Simulation summary

Hf2SiRuN4 (No. 47) by PBEsol → total magnetic moment per formula unit 0.40 μB
PtRuCs4F12 (No. 164) by PBE (remark: another spin order may be lower) → magnetic moment 2.00 μB/formula unit